Simulation summary

We ran r2SCAN+rVV10 on SnAg$_2$TlCl$_8$ (P$\bar{1}$) and found that its zz component of the Tl electric-field-gradient tensor in its principal axis system is -22.3 ×10²¹ V/m², its asymmetry parameter of the electric field gradient at Tl is 0.70, its zz component of the Ag electric-field-gradient tensor in its principal axis system is -5.19 ×10²¹ V/m², its asymmetry parameter of the electric field gradient at Ag is 0.23, its zz component of the Sn electric-field-gradient tensor in its principal axis system is 1.03 ×10²¹ V/m² and its asymmetry parameter of the electric field gradient at Sn is 0.95.
We ran r2SCAN on InGaAl2As2Sb2 (P2) and found that its calculated band gap E$_g$ is 0.6 eV.
We ran r2SCAN on V$_5$As$_4$ (I4/m) and found that its elastic modulus c$_{11}$ is 147 GPa, its elastic modulus c$_{12}$ is 87.5 GPa, its elastic modulus c$_{13}$ is 46.5 GPa, its elastic modulus c$_{33}$ is 170 GPa, its elastic modulus c$_{44}$ is 101 GPa and its elastic modulus c$_{66}$ is 68.1 GPa.
When K2Pd(SO4)2 (P-1) is calculated with r2SCAN, the average frequency weighted by the K partial VDOS is 121 cm^-1, the average frequency weighted by the Pd partial VDOS is 187 cm^-1, the average frequency weighted by the S partial VDOS is 668 cm^-1 and the average frequency weighted by the O partial VDOS is 507 cm^-1.
We ran r2SCAN on AlGa$_3$Sc$_4$ (Pmm2) and found that its zz component of the Al electric-field-gradient tensor in its principal axis system is 0.82 ×10²¹ V/m², its asymmetry parameter of the electric field gradient at Al is 0.30, its modulus of the aluminum nuclear quadrupole coupling e²Qq/h is 2.91 MHz and its highest nuclear quadrupole resonance frequency of aluminum is 0.858 MHz.
We ran r2SCAN+rVV10 with HSE06 band edges on MgI2 on WSi2N4 (remark: this method failed a lab check: barrier for holes) and found that its valence band offset (WSi$_2$N$_4$ relative to MgI$_2$) is 1.07 eV.
When ZnMg$_2$Se$_2$S (Cmc2$_1$) is calculated with r2SCAN, the √⟨u²⟩ per Cartesian component for Mg at 0 K is 0.060 Å, the √⟨u²⟩ per Cartesian component for Zn at 0 K is 0.049 Å, the √⟨u²⟩ per Cartesian component for Se at 0 K is 0.045 Å and the √⟨u²⟩ per Cartesian component for S at 0 K is 0.052 Å.
When TiHf$_3$ (P$\bar{6}$m2) is calculated with r2SCAN, from the Fermi surface, the average plasma frequency ω$_p$ is 3.83 eV.
We ran r2SCAN+U on CaFeSn2O6 (P42/nmc) (at 300 K) and found that its 50% thermal conductivity accumulation frequency is 61 cm^-1 and its 90% thermal conductivity accumulation frequency is 244 cm^-1.
We ran rVV10 on a two-dimensional crystal of Hf$_3$S$_2$SeTe$_3$ (Cm) (N = 2 layers) and found that its cleaving energy is 0.4 J/m^2.
When the (100) surface of Ca3AlN3 (P21/c) is calculated with r2SCAN+rVV10, the surface ionization potential is 2.3 eV.
We ran r2SCAN+U on NiSb(PO4)2 (P21/m) and found that its heat of formation is -2.0 eV per atom.
When PdIr3Se8 (C2/m) is calculated with r2SCAN+rVV10, the average imaginary part of the interband relative permittivity (800–2500 nm) is 31.
When Y3Ag3HfTe8 (R-3m) is calculated with r2SCAN shifted to the HSE06 gap with spin–orbit coupling, the n(E ⊥ c) at 589 nm is 4.31 and the refractive index at 589 nm for light polarized along c is 3.97.
We ran r2SCAN+rVV10 on AgCsPSe$_3$ (P2$_1$/c) and found that its phonon free energy at 50 K is 26 meV/atom, its phonon free energy at 100 K is 18 meV/atom, its phonon free energy at 200 K is -10 meV/atom, its phonon free energy at 298 K is -49 meV/atom, its phonon free energy at 600 K is -211 meV/atom and its phonon free energy at 1000 K is -486 meV/atom.
When Mg$_3$Gd (Fm$\bar{3}$m) is calculated with r2SCAN, the optical reflectivity R at 450 nm is 52 %, the optical reflectivity R at 550 nm is 61 %, the optical reflectivity R at 633 nm is 59 % and the optical reflectivity R at 650 nm is 58 %.
We ran HSE06 on UKO$_2$S (P4mm) and found that its calculated band gap E$_g$ is 3.0 eV.
When a (310) slab of zircon-type yttrium orthoarsenate (I4$_1$/amd) is calculated with r2SCAN, the surface energy is 0.9 J/m^2.
We ran HISS on Zr$_3$S$_2$Se$_4$ (P$\bar{3}$m1) (-2% (0001) biaxial strain) and found that its calculated smallest direct gap is 1.725 eV.
When A15 Nb$_3$Te (110) on a cubic TiCoSb (110) substrate is calculated with r2SCAN+rVV10, the closest atomic contact across the interface is 2.42 Å and the interface dipole is -0.29 eV.
We ran r2SCAN+rVV10 on Eu$_2$SiTe$_2$S$_2$ (P2$_1$/m) and found that its volume per atom is 27 Å3/atom.
When MnFr$_3$F$_6$ (I4/mmm) is calculated with r2SCAN+U, the energy above the convex hull is 13 meV/atom, the theoretical density is 6.22 g/cm^3 and the formation enthalpy with spin-orbit coupling is -2.915 eV per atom.
When CoGa2TiO6 (R3) is calculated with r2SCAN+U, the average cobalt spin moment with its induced spin polarisation included is 3 μB.
We ran r2SCAN on AgSiBO$_4$ (I$\bar{4}$) and found that its phonon free energy at 50 K is 97 meV/atom, its phonon free energy at 100 K is 95 meV/atom, its phonon free energy at 200 K is 87 meV/atom, its phonon free energy at 298 K is 74 meV/atom, its phonon free energy at 600 K is 3 meV/atom and its phonon free energy at 1000 K is -142 meV/atom.